DFT results

Compound, Symmetry, System, Functional, Result
tetragonal RuPt6Ni, "P4/mmm, tetragonal", on the lattice of RuIr6Ni, HSE12s, electronic density of states near the Fermi level (within about 0.2 eV) 0.453 states/eV per atom; DOS spin polarization near E_F -1.84 %
CsCl-type RuAl, -, -, rSCAN, electronic density of states near the Fermi level (within about 0.2 eV) 0.768 states/eV per atom; mean Fermi velocity ⟨v_F⟩ 5.750 10⁵ m/s
hexagonal Hf2AlB6, "P6/mmm, hexagonal", -, r²SCAN, electronic density of states near the Fermi level (within about 0.2 eV) 0.133 states/eV per atom
hexagonal AuSb, "P6_3/mmc, hexagonal", -, LDA, electronic density of states near the Fermi level (within about 0.2 eV) 0.375 states/eV per atom; mean Fermi velocity ⟨v_F⟩ 8.740 10⁵ m/s